Calculated properties

r²SCAN predicts that orthorhombic NbHfB<sub>2</sub> (Amm2) has a ΔE<sub>hull</sub> of 8 meV/atom, a crystal binding energy relative to isolated atoms of 7.12 eV/atom, an electronic density of states at the Fermi level N(E<sub>F</sub>) of 0.33 per eV per atom, a bare Sommerfeld coefficient of 3.12 mJ/(mol K²), a density ρ of 10.03 g/cm³ and an E<sub>form</sub> (SOC) of -0.826 eV/atom.

r²SCAN predicts that ZrCo4As2 (P42/mnm) has a ΔE<sub>hull</sub> of 41 meV/atom, a crystal binding energy relative to isolated atoms of 4.73 eV/atom, an electronic density of states at the Fermi level N(E<sub>F</sub>) of 0.39 per eV per atom, a bare Sommerfeld coefficient of 6.44 mJ/(mol K²) and a density ρ of 8.50 g/cm³.

r²SCAN gives trigonal Cu<sub>2</sub>UAs<sub>2</sub> (P-3m1) a ΔE<sub>hull</sub> of 3 meV/atom, an electronic density of states at the Fermi level N(E<sub>F</sub>) of 0.38 per eV per atom, a bare Sommerfeld coefficient of 4.45 mJ/(mol K²), a density ρ of 9.11 g/cm³ and an E<sub>form</sub> (SOC) of -0.564 eV/atom.

r²SCAN predicts that monoclinic Cu<sub>2</sub>AgF<sub>4</sub> (C2/c) has a ΔE<sub>hull</sub> of 129 meV/atom, a crystal binding energy relative to isolated atoms of 3.47 eV/atom, an electronic density of states at the Fermi level N(E<sub>F</sub>) of 0.53 per eV per atom, a bare Sommerfeld coefficient of 8.75 mJ/(mol K²) and a density ρ of 5.91 g/cm³.

PBEsol+DMFT predicts that hexagonal Co<sub>5</sub>FeGe<sub>3</sub> (P6<sub>3</sub>/mcm) has a Sommerfeld coefficient γ of 29.394 mJ/(mol K²).

r²SCAN predicts that bulk AuAl has a volume change relative to the constituent elements of 2.63 %, a formation enthalpy of -78.0 kJ/mol and a decomposition energy (compound minus competing phases) of -0.76 kJ/mol.

r²SCAN predicts that amorphous Zr67Co33 (remark: a learned potential made the glass) has a phonon entropy at 300 K of 4.52 k_B per atom and a zero-point energy of 26.2 meV/atom.

PBEsol+DMFT gives Zr3RhAl3Sn2 (P-62m) a Sommerfeld coefficient γ of 23.508 mJ/(mol K²).

r²SCAN gives Sc2Mg3Ga3 (Pm) a ΔE<sub>hull</sub> of 70 meV/atom, a crystal binding energy relative to isolated atoms of 3.07 eV/atom, an electronic density of states at the Fermi level N(E<sub>F</sub>) of 0.42 per eV per atom, a bare Sommerfeld coefficient of 7.84 mJ/(mol K²) and a density ρ of 4.07 g/cm³.

r2SCAN+U predicts that tetragonal SnCrAlO<sub>6</sub> (P4<sub>2</sub>nm) has a S<sub>vib</sub>(50 K) of 4.5 J/(mol K), a S<sub>vib</sub>(100 K) of 22.5 J/(mol K), a S<sub>vib</sub>(200 K) of 77.4 J/(mol K), a S<sub>vib</sub>(298 K) of 133.2 J/(mol K), a S<sub>vib</sub>(600 K) of 262.8 J/(mol K) and a S<sub>vib</sub>(1000 K) of 370.8 J/(mol K).

r²SCAN predicts that spinel Rh<sub>2</sub>CuS<sub>4</sub> has a ΔE<sub>hull</sub> of 0.0 meV/atom, a crystal binding energy relative to isolated atoms of 4.38 eV/atom, an electronic density of states at the Fermi level N(E<sub>F</sub>) of 0.75 per eV per atom, a bare Sommerfeld coefficient of 12.39 mJ/(mol K²) and a density ρ of 5.60 g/cm³. Experimentally, it has a density of 5.48 g/cm³ (cuprorhodisite).

r2SCAN+rVV10 predicts that amorphous In74Ga26 oxide (remark: a learned potential made the glass) has a phonon entropy at 300 K of 2.62 k_B per atom and a zero-point energy of 62.5 meV/atom.